First-principles data

Compound  Space group  Case  Method  Result
PtP2O6F2  P-3  -  r2SCAN+rVV10  constant-volume heat capacity at 50 K 26 J/(mol K); constant-volume heat capacity at 100 K 70 J/(mol K); constant-volume heat capacity at 200 K 135 J/(mol K); constant-volume heat capacity at 298 K 176 J/(mol K); constant-volume heat capacity at 600 K 235 J/(mol K); constant-volume heat capacity at 1000 K 258 J/(mol K)
Ag$_{9}$ZnGa$_{2}$  P4/mmm, No. 123  -  DFT-r2SCAN  energy above the convex hull 36 meV/atom; cohesive energy 2.74 eV atom⁻¹; electronic density of states at the Fermi level N(E$_{F}$) 0.30 per eV per atom; bare linear specific-heat coefficient γ$_{b}$ 8.4 mJ/(mol K²); theoretical density 9.70 g/cc
Nb$_{3}$W$_{4}$Mo  P4/mmm, No. 123  -  DFT-r2SCAN  energy above the convex hull 35 meV/atom; cohesive energy 7.14 eV atom⁻¹; electronic density of states at the Fermi level N(E$_{F}$) 0.47 per eV per atom; bare linear specific-heat coefficient γ$_{b}$ 8.80 mJ/(mol K²); theoretical density 13.93 g/cc; heat of formation with spin-orbit effects included -0.033 eV atom⁻¹
inverse perovskite Ti$_{3}$InN  -  -  PET-OMAD-S (machine-learned potential)  mean linear thermal expansivity at 300 K 9.225 10⁻⁶/K; Grüneisen γ(300 K) 1.627; C$_{p}$ at 300 K 109.00 J/(mol K); entropy S at T = 298.15 K 131.10 J/(mol K)
ZrSeTe  F-43m  -  DFT-r2SCAN  minimum optical phonon frequency ω$_{min}$ at the Γ point (imaginary modes negative) 55.41 cm^-1; mean linear thermal expansivity at 300 K 12.02 10⁻⁶/K; Grüneisen γ(300 K) 0.928; C$_{p}$ at 300 K 72.84 J/(mol K); entropy S at T = 298.15 K 119.46 J/(mol K)
Mg$_{2}$ZrN$_{2}$  P-3m1, No. 164  -  r2SCAN+rVV10  energy above the convex hull 97 meV/atom; cohesive energy 5.08 eV atom⁻¹; electronic density of states at the Fermi level N(E$_{F}$) 0.24 per eV per atom; bare linear specific-heat coefficient γ$_{b}$ 2.75 mJ/(mol K²); theoretical density 4.10 g/cc
BaFeN$_{2}$  C2/c, No. 15  -  DFT-r2SCAN  constant-volume heat capacity at 50 K 22.8 J/(mol K); constant-volume heat capacity at 100 K 42.8 J/(mol K); constant-volume heat capacity at 200 K 67.2 J/(mol K); constant-volume heat capacity at 298 K 80.4 J/(mol K); constant-volume heat capacity at 600 K 94.0 J/(mol K); constant-volume heat capacity at 1000 K 97.6 J/(mol K)
ordered Zr$_{0.75}$Ti$_{0.25}$  Pmmn, No. 59  -  DFT-r2SCAN  energy above the convex hull 44 meV/atom; cohesive energy 5.39 eV atom⁻¹; electronic density of states at the Fermi level N(E$_{F}$) 0.86 per eV per atom; bare linear specific-heat coefficient γ$_{b}$ 2.02 mJ/(mol K²); theoretical density 6.09 g/cc
ordered Hf$_{0.75}$Ti$_{0.25}$Pt  Pm, No. 6  -  DFT-r2SCAN  energy above the convex hull 27 meV/atom; cohesive energy 6.95 eV atom⁻¹; electronic density of states at the Fermi level N(E$_{F}$) 0.60 per eV per atom; bare linear specific-heat coefficient γ$_{b}$ 2.84 mJ/(mol K²); theoretical density 15.67 g/cc; heat of formation with spin-orbit effects included -1.141 eV atom⁻¹
CuAg$_{4}$Ga$_{2}$  Cmmm, No. 65  -  DFT-r2SCAN  energy above the convex hull 89 meV/atom; cohesive energy 2.96 eV atom⁻¹; electronic density of states at the Fermi level N(E$_{F}$) 0.29 per eV per atom; bare linear specific-heat coefficient γ$_{b}$ 4.69 mJ/(mol K²); theoretical density 8.93 g/cc
TiNi$_{5}$As  P4/mmm, No. 123  -  PBEsol+DMFT  electronic heat capacity coefficient 9.387 mJ/(mol K²)
LaYCo$_{2}$  Amm2, No. 38  (010) slab, 8.0 Å thick film  PBEsol+DMFT  electronic heat capacity coefficient 12.692 mJ/(mol K²)